1. CoNi5Rh (Cm): DFT-r2SCAN magnetic moment per formula unit 6.58 μB
2. CdMnS2 (Cm): DFT-PBEsol magnetic moment per formula unit 0.00 μB
3. LaAl3O6 (Cmc21): r2SCAN+rVV10 magnetic moment per formula unit 0.00 μB
4. CuMg2I5 (Cmcm): r2SCAN+rVV10 magnetic moment per formula unit 0.00 μB
5. BiCuS2 (P3m1): DFT-r2SCAN magnetic moment per formula unit 0.00 μB
6. Na2Sn4O9 (P-3c1): r2SCAN+rVV10 magnetic moment per formula unit 0.00 μB
7. calcium-ferrite-type NaFeSnO4: r2SCAN+U magnetic moment per formula unit 0.00 μB
8. Sc2VZnN (P4/mmm): N12 (remark: another spin order may be lower) magnetic moment per formula unit 1.08 μB
9. Ca15CoS16 (I4/mmm): DFT-r2SCAN magnetic moment per formula unit 3.00 μB
10. Zr2MnFeRu4 (I4/mmm): DFT-HSE06 (remark: another spin order may be lower) magnetic moment per formula unit 8.06 μB
11. YMn4As12 (Im-3): DFT-PBE (remark: another spin order may be lower) magnetic moment per formula unit 4.98 μB
12. YTiGe (I4/mmm): DFT-r2SCAN magnetic moment per formula unit 1.8 μB
13. AgBiSbAs5P8 (P21/m): DFT-r2SCAN magnetic moment per formula unit 0.00 μB
14. SiTe4O4F20 (I-4): r2SCAN+rVV10 magnetic moment per formula unit 0.00 μB
15. BaB2C6 (Cccm): DFT-r2SCAN magnetic moment per formula unit 0.00 μB
16. NaAgP2S6 (F222): DFT-HSE06 magnetic moment per formula unit 0.00 μB